Simulation summary

Ag5InSn2 (Pmm2) by SCAN => unit cell volume 157.8 Å³, number of atoms in the cell 8
Ba2MgIn3 (Cm) by HSE12s+SOC => unit cell volume 398.6 Å³, number of formula units Z 2
ScGa2N3 (P3m1) by r²SCAN => unit cell volume (6 atoms) 74.30 Å³
rhombohedral Ag₃SbS₃ (silver thioantimonite) (R3, #146) by r²SCAN => unit cell volume (hexagonal axes, Z = 3) 582.5 Å³, volume per atom 27.74 Å³
rhombohedral K₂ZnGaH₂ (R3m, #160) by r²SCAN => unit cell volume (hexagonal axes) 391.9 Å³, number of atoms in the cell 18
orthorhombic LiHf₂N₃ (Immm, #71) by PBE => unit cell volume 179.9 Å³, number of atoms in the cell 12, volume per atom 14.99 Å³
rhombohedral Ca₂Pd₃Ge (R3̄m, #166) by r²SCAN => unit cell volume (hexagonal axes, 18 atoms) 336.2 Å³, volume per atom 18.68 Å³
monoclinic HfTaO₄ (C2/m, #12) by PET-OMat-S (machine-learned potential) => unit cell volume (24 atoms) 337.2 Å³
Th5Bi3 (P63/mcm) by SevenNet-l3i5 (machine-learned potential) => unit cell volume (16 atoms) 501.9 Å³
tetragonal Li₂TlAsSe₄ (I4̄2m, #121) by r²SCAN => unit cell volume 411.2 Å³, number of atoms in the cell 16
Al2HfCN2 (I4/mmm) by PBEsol => unit cell volume 120.6 Å³, number of formula units Z 2
monoclinic Ag₆Si₂O₇ (silver pyrosilicate) (P2/c, #13) by r²SCAN => unit cell volume (30 atoms) 402.9 Å³, volume per atom 13.43 Å³
Y23HfTaMo3O48 (P1) by r²SCAN => unit cell volume 1018 Å³, number of formula units Z 1
tetragonal La₂NbO₄ (I4̄m2, #119) by r²SCAN => unit cell volume (Z = 8) 929.6 Å³, volume per atom 16.60 Å³
trigonal ordered MgPb₂Se₂.₅Te₀.₅ (P3m1, #156) by HSE06 => unit cell volume (12 atoms) 424.0 Å³
Er8Os5Ag3 (Pm-3m) by r²SCAN => unit cell volume 319.8 Å³, number of formula units Z 1
cubic Hg₄STe₃ (P4̄3m, #215) by PET-OMat-S (machine-learned potential) => unit cell volume 274.5 Å³, number of formula units Z 1
tetragonal SrZrN₂ (P4/nmm, #129) by r²SCAN+rVV10 => unit cell volume (Z = 2) 135.0 Å³
tetragonal YPd₂Pb₂ (I4/mmm, #139) by r²SCAN => unit cell volume 238.3 Å³, number of formula units Z 2, volume per atom 23.83 Å³
orthorhombic Hf₃GeN (Cmcm, #63) by r²SCAN => unit cell volume (Z = 4) 320.4 Å³
rhombohedral SbAlO₃ (R3m, #160) by vdW-DF3-opt2 => unit cell volume (hexagonal axes) 171.6 Å³, number of atoms in the cell 15
Hf2Ir5Pt (Pbam) by r²SCAN => unit cell volume (16 atoms) 246.6 Å³, volume per atom 15.41 Å³
tetragonal Hg₂STe (P4̄m2, #115) by PET-OMat-S (machine-learned potential) => unit cell volume 127.1 Å³, number of formula units Z 1, volume per atom 31.77 Å³
Pb2ZrTiO6 (P4mm) by PBE => unit cell volume (10 atoms) 142.7 Å³, volume per atom 14.27 Å³
rhombohedral DyMg₄Cd₃ (R3̄m, #166) by r²SCAN => unit cell volume (hexagonal axes) 545.3 Å³, number of formula units Z 3
rhombohedral CuMg₂SbS₄ (R3m, #160) by r²SCAN+rVV10 => unit cell volume (hexagonal axes, 24 atoms) 456.0 Å³
orthorhombic Mn₆Co₅Ge (Cmmm, #65) by r²SCAN => unit cell volume (24 atoms) 290.9 Å³
CuAg3In4Te8 (Cm) by PBEsol => unit cell volume 1033 Å³, number of formula units Z 2
trigonal Cs₂BaTe₂ (P3̄m1, #164) by r²SCAN+rVV10 => unit cell volume (Z = 1) 246.0 Å³
rhombohedral LiBa₄O₃ (R3̄m, #166) by r²SCAN => unit cell volume (hexagonal axes, 24 atoms) 646.8 Å³
monoclinic CaMg₂In₂N₄ (Cm, #8) by PET-MAD-S 1.6 (machine-learned potential) => unit cell volume 260.1 Å³, number of atoms in the cell 18
tetragonal TaZnSi₂ (P4/mmm, #123) by PBEsol => unit cell volume (4 atoms) 58.06 Å³, volume per atom 14.51 Å³